First-principles data

According to r²SCAN, Fe₂Ni₅Si in P4/mmm, #123 has a volume of 10.8 Å³ per atom. According to HSE06, aragonite-type lead(II) carbonate has a theoretical least direct gap of 4.72 eV. When PbCO3 (Pnma) is measured, the band gap is 4.4 eV. According to r²SCAN, Cs₂Y₂(SeO₅)(SeO₄)₂ in C2/c, #15 (remark: without LO-TO splitting) has a highest zone-center phonon of 930 cm⁻¹. According to PBEsol, Rh₂TaSn in I4/mmm, #139 has a resistivity at 300 K of a square wire 8 nm wide of 71.2 μΩ cm. At the r²SCAN+rVV10 level, YSbTe in P4/nmm, #129 shows a density of 6.71 g/cm³, an energy above competing phases of -68 meV/atom, a cohesive energy of 4.53 eV/atom and a states at Fermi level of 0.17 per eV per atom. At the optB88-vdW level, 3C-carborundum (uniaxially strained by -2.4% along [110]) shows a hole mass (harmonic mean over directions) of 0.521 m_e, an energy relative to the unstrained cell of 9.111 meV/atom and a uniaxial stress, positive in tension of -11.84 GPa. When unstrained SiC (3C, F-43m) is measured, the hole mass is 0.45 m_e. According to r²SCAN+rVV10, Cs₂CeBr₆ in P3̄m1, #164 has a volume of 36.5 Å³ per atom. At the phonons at Γ and the response to a field (r²SCAN) level, Be₄WO₇ in F4̄3m, #216 shows a static permittivity, as AMSET was given it of 14.2 and a polar phonon's effective energy of 87 meV.